Simulation summary

We ran r2SCAN on AlZn2Au4Y (R-3m) and found that its L* is 85, its redness (a*) is -1, its color parameter b* is 0.00 and its CIELAB chroma C* is 1.
We ran r2SCAN on Ag5Pd2Ca4 (P2/m) and found that its L* is 83, its redness (a*) is -2, its color parameter b* is 10 and its CIELAB chroma C* is 10.